Simulation summary

## As1 Nb3 (P4_2/n)
DFT (r2SCAN) results
unit cell volume (Z = 8): 555.5 Å³

## TiS (P-6m2)
DFT (r2SCAN) results
unit cell volume: 29.66 Å³
number of atoms in the cell: 2